Simulation summary

- Sr16Ru15O48 (P-1), 99Ru Mössbauer spectrum: r²SCAN mean isomer shift against Ru metal -0.26 mm/s